Within DFT (r2SCAN), CaPd2Al2 in I4/mmm is found to have a Pd 4d PDOS per atom integrated over occupied states of 9.4, a Pd 4d-band center vs. E$_F$ (occupied states) of -3.80 eV, an Al 3p PDOS per atom integrated over occupied states of 2.3 and an Al 3p-band center vs. E$_F$ (occupied states) of -2.87 eV.

apatite-type Ba$_5$Mn$_3$O$_{12}$F was studied in r²SCAN+U (remark: without LO-TO splitting), where its top zone-centre optical mode equals 849 cm⁻¹.

K on Ba's site in Ba2Hf3O8 in C2/m was studied in r²SCAN with HSE06 band edges, where its ZPL of the conduction-band-to-defect transition (initial charge state 0) equals 4.53 eV, its E$_{rel}$ (e⁻ capture at q = 0) equals 1.41 eV, its ⟨ħω⟩ (e⁻ capture, initial q = 0) equals 49 meV, its lower bound on the Huang–Rhys factor S for electron capture in charge state 0 equals 28.7, its classical barrier for nonradiative electron capture in the 0 charge state equals 1.74 eV and its peak emission energy E$_{em}$ for electron capture at charge 0 (if radiative) equals 3.13 eV.

Within r²SCAN+U shifted to the HSE06 gap, GaUF$_6$ in Fm-3m is found to have a refractive index in the long-wavelength limit of 1.55, an electronic part of the relative permittivity (ε$_{el}$) of 2.41, a real part of the complex refractive index at 589 nm of 1.61, a V$_d$ of 12, an E$_{onset}$ (direct absorption, α = 1/μm) of 3.61 eV and a calculated energy difference ΔE (absorption onset minus band gap) of 0.09 eV.

W$_2$MnCr$_3$ in Amm2 was studied in DFT (LDA), where its DOS near E$_F$ (about ±0.2 eV) equals 1.008 states/eV per atom.

Y$_6$Ga$_2$Al in Immm was studied in DFT (r2SCAN), where its reflectance at a wavelength of 450 nm equals 47 %, its reflectance at a wavelength of 550 nm equals 51 %, its reflectance at a wavelength of 633 nm equals 53 % and its reflectance at a wavelength of 650 nm equals 53 %.

Within r²SCAN with HSE06 band edges, a manganese-on-molybdenum substitution in NdMoO$_4$Br in P-1 (Wyckoff site 2i, x = 0.23, y = 0.82, z = 0.13) is found to have a FWHM at 300 K of the luminescence from electron capture by a centre of charge 0 of 0.65 eV.

Ba4As2O in I4mm was studied in r²SCAN+rVV10 and r²SCAN, where its maximum longitudinal piezoelectric stress coefficient equals 0.79 C/m², its effective d$_{33}$ along the optimum direction equals 17.9 pC/N, its maximum shear piezoelectric coefficient d equals 32.1 pC/N, its absolute value of the hydrostatic piezoelectric modulus d$_h$ equals 2.4 pC/N, its largest longitudinal piezoelectric voltage constant equals 91.4 mV m/N and its highest electromechanical coupling constant K² (thickness mode) equals 4.9 %.